First-principles data

We ran r2SCAN + SOC on free holes in orthorhombic Ag2Se (silver selenide) (space group Pnma, #62) (remark: The undoped crystal's own electrons and holes change the coefficient by 10 μV/K or more up to 10¹⁹ per cm³ at 300 K, up to 10²⁰ at 600 K and up to 10²⁰ at 900 K, and the second set's often at heavier doping and lower temperature too. Those values hang on the gap, and on giving electrons and holes the same relaxation time. r2SCAN usually makes a gap too narrow. HSE06 gives these bands a gap of 0.28 eV) and found that its Seebeck coefficient at 300 K (doping 1e+18 per cm³) is 34 μV/K, its Seebeck coefficient at 300 K (doping 1e+19 per cm³) is 172 μV/K, its Seebeck coefficient at 300 K (doping 1e+20 per cm³) is 206 μV/K and its Seebeck coefficient at 300 K (doping 1e+21 per cm³) is 68 μV/K. When SrGa2Se4 (space group Cccm) is calculated with r2SCAN and r2SCAN+rVV10, the highest polar longitudinal frequency is 282 cm-1. When monoclinic NaGaSe2S (space group Cm, #8) is calculated with DFT (PBEsol) (remark: doubtful: it relaxed to a cell whose proportions differ from the given one's by over 8%), the lowest optical phonon at the zone centre (negative if imaginary) is -163.8 cm⁻¹. When Co2GeTa4Se12 (space group C2/m) is calculated with r2SCAN+rVV10, the mean Bader basin volume (Co) is 11.1 Å³, the mean Bader basin volume (Ge) is 20.3 Å³, the mean Bader basin volume (Ta) is 13.1 Å³ and the mean Bader basin volume (Se) is 26.7 Å³. When Magnéli phase Ti6O11 (space group P-1) is calculated with r2SCAN+U, the calculated band gap is 0.50 eV. We ran HSE06 hybrid DFT on lithium replacing mercury (Li_{Hg}) in monoclinic HgZn2Te3 (space group Cc, #9) and found that its transition level above valence band (0/-1) is 0.03 eV and its transition level below conduction band (0/-1) is 1.41 eV. When tetragonal Zr4AuAs(101) surface (space group P4/mcc, #124) (film 8.4 angstroms in thickness) is calculated with r2SCAN meta-GGA, the surface energy is 1.63 J/m2. We ran r2SCAN+rVV10 on HfMo2(111)/NbAu2(10-10) and found that its work of separation is 5.46 J/m², its shortest distance across is 2.33 Å and its contact potential is 0.571 eV. We ran r2SCAN meta-GGA on orthorhombic ErPd2Ge (space group Pnma, #62) and found that its mean interband ε2 from 800 to 2500 nm is 31. We ran r2SCAN0 on Ba16AsO15 (space group Im-3m) and found that its net magnetic moment is 0.00 μB/atom. When orthorhombic RbSr2TaO5 (space group Immm, #71) is calculated with DFT (PBEsol) (remark: doubtful: two programs disagree under PBEsol), the hole mass (harmonic mean over directions) is 2.558 m_e. When tetragonal AlIrLi2 (space group I4/mmm, #139) is calculated with DFT-LDA (remark: doubtful), the density of states within about 0.2 eV of the Fermi level is 0.418 states/eV per atom and the mean Fermi velocity is 6.292 10⁵ m/s. We ran DFT (PBEsol) on triclinic MgIn2SnAs4 (space group P1, #1) and found that its calculated band gap is 0.00 eV. We ran r2SCAN meta-GGA on tetragonal Ni2Sb (space group P4/nmm, #129) and found that its electrons per atom (filled shells, Ni 3d) is 8.9, its band centre from the Fermi level (filled shells, Ni 3d) is -1.95 eV, its electrons per atom (filled shells, Sb 5s) is 1.7, its band centre from the Fermi level (filled shells, Sb 5s) is -10.28 eV, its electrons per atom (filled shells, Sb 5p) is 3.6 and its band centre from the Fermi level (filled shells, Sb 5p) is -4.47 eV. We ran r2SCAN meta-GGA on hexagonal MgYAl(10-10) surface (space group P63/mmc, #194) (film 13.1 angstroms in thickness) and found that its mean distance to the nearest neighbour is 2.980 Å, its distance between the film's outermost nuclei is 11.88 Å and its shortest distance between two atoms is 2.922 Å. We ran r2SCAN meta-GGA on monoclinic Mg4In2Ga3 (space group C2/m, #12) (remark: metallic, and in good metals electrons carry most of the heat) and found that its bulk over shear modulus is 4.02, its longitudinal sound speed is 3.73 km/s, its transverse sound speed is 1.61 km/s, its mean sound speed is 1.82 km/s, its Debye temperature is 198 K and its minimum lattice thermal conductivity is 0.52 W/(m K). When cubic CuNi5Te8 (space group F-43m, #216) is calculated with r2SCAN meta-GGA, the states at the Fermi level is 0.59 per eV per atom. We ran r2SCAN meta-GGA on RbCoOsP2 (space group I-4m2) and found that its states at the Fermi level is 0.31 per eV per atom. When orthorhombic BaSc2Se4 (space group Pnma, #62) is calculated with HSE06 hybrid DFT, the calculated least direct gap is 1.75 eV and the calculated band gap with spin-orbit coupling is 1.64 eV. When a tellurium-site vacancy (V_{Te}) in smirnite (Bi2O2(TeO3)) is calculated with r2SCAN+rVV10 with HSE06 band edges (remark: further charges may be stable), the unpaired electrons (charge +2) is 2, the unpaired electrons (charge +1) is 1, the unpaired electrons (charge -1) is 1 and the unpaired electrons (charge -4) is 0.00. When orthorhombic SrCaMnSe3 (space group Pnma, #62) is calculated with r2SCAN+rVV10, the energy above hull is 69 meV/atom, the cohesive energy is 4.44 eV/atom and the density is 4.54 g/cm³. We ran GW (G0W0@r2SCAN) on KLaZrTiO6 (space group F-43m) and found that its calculated smallest direct gap is 3.868 eV. When P-4m2 AlGaAs2(001) [zincblende (100)] on Pbca ZnAs(001) is calculated with r2SCAN+rVV10, the work of separation is 0.728 J/m², the shortest distance across is 2.37 Å and the interface dipole is 0.0341 eV. We ran r2SCAN+rVV10 shifted to the HSE06 gap on trigonal BeRe2O8 (beryllium perrhenate) (space group P-3m1, #164) and found that its refractive index at 589 nm (across c) is 2.06 and its refractive index at 589 nm (along c) is 2.08. We ran r2SCAN+rVV10 on monoclinic C12H8FeMoN2O4 (space group P21/m, #11) and found that its mean Bader charge (N) is -1.35 e, its mean Bader charge (H) is 0.09 e, its mean Bader charge (Fe) is 1.60 e, its mean Bader charge (Mo) is 2.68 e, its mean Bader charge (C) is 0.17 e and its mean Bader charge (O) is -1.07 e. We ran r2SCAN+U+rVV10 on triclinic C4H20MnN2O10S2 (space group P-1, #2) and found that its Neel temperature is 1.4 K, its mean field temperature is 5.5 K, its Curie Weiss temperature is -5.7 K, its magnon bandwidth is 0.58 meV, its fastest magnon speed is 0.47 km/s and its slowest magnon speed is 0.01 km/s. We ran r2SCAN+rVV10 with HSE06 band edges on antisite zinc on the germanium sublattice (Zn_{Ge}) in kesterite Cu2ZnGeTe4 (under the most favorable growth conditions for the defect) (remark: further charges may be stable) and found that its formation energy with Fermi level in mid gap is 0.80 eV. We ran DFT (PBEsol) on rhombohedral In3Al4P4Sb3 (space group R3m, #160) and found that its formation energy is -0.18 eV/atom. We ran r2SCAN meta-GGA on Sr3RuO6 (space group R-3) (at 600 K) and found that its lattice thermal conductivity (a) is 2.8 W/(m K), its lattice thermal conductivity (b) is 2.8 W/(m K) and its lattice thermal conductivity (c) is 2.1 W/(m K). We ran r2SCAN+rVV10 on an isolated Si solute atom in 3R-niobium diselenide (remark: it replaces Nb) and found that its heat of solution at saturation is 1.92 eV and its change of volume is -0.5 Å³ per solute atom. When orthorhombic SrCaSi (space group Pnma, #62) is calculated with r2SCAN + SOC (remark: The undoped crystal's own electrons and holes change the coefficient by 10 μV/K or more up to 10¹⁸ per cm³ at 600 K and up to 10¹⁹ at 900 K, and the second set's often at heavier doping and lower temperature too. Those values, of which some even have their sign reversed, hang on the gap, and on giving electrons and holes the same relaxation time. r2SCAN usually makes a gap too narrow), the undoped carriers of each sign (600 K) is 8.4e+16 per cm³ and the undoped carriers of each sign (900 K) is 1.8e+18 per cm³. When electrons as charge carriers in tetragonal Ag2MgSnSe4 (space group I-42m, #121) is calculated with r2SCAN + SOC (remark: The undoped crystal's own electrons and holes change the coefficient by 10 μV/K or more up to 10¹⁸ per cm³ at 600 K and up to 10¹⁹ at 900 K, and the second set's often at heavier doping and lower temperature too. Those values hang on the gap, and on giving electrons and holes the same relaxation time. r2SCAN usually makes a gap too narrow. HSE06 gives these bands a gap of 0.97 eV), the highest power factor over relaxation time (with a coefficient of at least 100 microvolt per K, 900 K) is 6.7 ×10¹⁰ W/(m K² s).